Computed values

Calculations on SrUO2(TeO3)2 (C2/m) with r2SCAN+rVV10 yield an effective density of valence states at 300 K of 1.5e+20 per cm³ and a distance to the next valence band of 0.32 eV.

Calculations on the Ca-Pd-Au compound Ca2Pd5Au4 (Fmmm, No. 69) with r²SCAN yield an interband ε2 (3 eV) of 8.8 and an interband ε2 (5 eV) of 5.0.

Calculations on YbRh2 (Fd-3m) with r²SCAN yield a nearest neighbours (Rh–Rh) of 2.64 Å and a nearest neighbours (Yb–Rh) of 3.09 Å.

With r2SCAN+rVV10 and r2SCAN, we obtain for AgScTe2 (P-3m1) an electron Frohlich coupling of 0.586, an electron polaron binding of 13 meV, an electron polaron mass of 0.55 m_e, a hole Frohlich coupling of 0.397, a hole polaron binding of 8.8 meV and a hole polaron mass of 0.27 m_e.

With BEEF-vdW, we obtain for molybdenum tungsten manganese silicide (Mo2WMn6Si3) (C2/m, No. 12) an energy of formation of -0.24 eV/atom.

Calculations on YSc2RhIn3Ge2 (Amm2) with r²SCAN yield a field gradient Vzz (Y) of 2.35 ×10²¹ V/m², a field gradient's asymmetry (Y) of 0.74, a field gradient Vzz (Sc) of -1.29 ×10²¹ V/m², a field gradient's asymmetry (Sc) of 0.68, a quadrupole coupling size (Sc) of 6.86 MHz and a highest NQR line (Sc) of 1.40 MHz.

With r2SCAN+rVV10 with HSE06 band edges, we obtain for Ge on As's site in RbMgAsI6 (P312) (in equilibrium with the phases into which the crystal would decompose) a formation energy with Fermi level at valence band top (charge +1) of -0.01 eV, a formation energy with Fermi level at valence band top (charge 0) of 0.26 eV and a formation energy with Fermi level at valence band top (charge -1) of 1.78 eV.

With r2SCAN+rVV10, we obtain for La4SbTe2Se (P2/m, No. 10) a rms displacement along one axis at 298 K (La) of 0.095 Å, a rms displacement along one axis at 298 K (Sb) of 0.088 Å, a rms displacement along one axis at 298 K (Te) of 0.092 Å and a rms displacement along one axis at 298 K (Se) of 0.094 Å.